Calculated properties

Gd2Ni2Sn (Cmmm), gadolinium-155 Mössbauer spectra by DFT (r2SCAN) => Gd IS (vs. SmPd3 source) 0.25 mm/s, quadrupole coupling eQV_zz at the Gd site -1.91 mm/s, principal EFG component V_zz at the Gd site -4.34 ×10²¹ V/m², asymmetry parameter of the electric field gradient at Gd 0.57